DFT results

r2SCAN run on orthorhombic VCr₅Mn₆ (Cmmm, No. 65) finished: worst-axis ρ0λ = 12.8 ×10⁻¹⁶ Ω m², transport spin polarization = 77 %
r2SCAN run on orthorhombic Ca₃Cu₂Ga₂ (Pbcm, No. 57) finished: worst-axis ρ0λ = 56.1 ×10⁻¹⁶ Ω m²
r2SCAN run on tetragonal La₂MgIr₃As₄ (P4̄m2, No. 115) finished: worst-axis ρ0λ = 29.6 ×10⁻¹⁶ Ω m²
r2SCAN+rVV10 run on rhombohedral SiAs₂Te₄ (R3̄m, No. 166) finished: worst-axis ρ0λ = 522 ×10⁻¹⁶ Ω m²
r2SCAN run on tetragonal LaRh₂GaGe (I4mm, No. 107) finished: worst-axis ρ0λ = 23.4 ×10⁻¹⁶ Ω m²
r2SCAN run on monoclinic Ca₂AuAl (P2₁/m, No. 11) finished: worst-axis ρ0λ = 41.3 ×10⁻¹⁶ Ω m²
r2SCAN run on monoclinic Na₂Cr₂PaS₆ (C2/m, No. 12) finished: worst-axis ρ0λ = 829 ×10⁻¹⁶ Ω m², transport spin polarization = 100 %
r2SCAN run on V2Rh9Cu (P4/mmm) finished: worst-axis ρ0λ = 12.8 ×10⁻¹⁶ Ω m²
r2SCAN run on orthorhombic Tm₂AlSi₂ (Immm, No. 71) finished: worst-axis ρ0λ = 25.5 ×10⁻¹⁶ Ω m²
r2SCAN run on Ti5WC5 (C2/m) finished: worst-axis ρ0λ = 17.2 ×10⁻¹⁶ Ω m²
r2SCAN+rVV10 run on orthorhombic InSn₂Bi (Pmmn, No. 59) finished: worst-axis ρ0λ = 12.9 ×10⁻¹⁶ Ω m²
r2SCAN run on rhombohedral Ba₂SrSbO₆ (R3̄, No. 148) finished: worst-axis ρ0λ = 64.5 ×10⁻¹⁶ Ω m², transport spin polarization = -100 %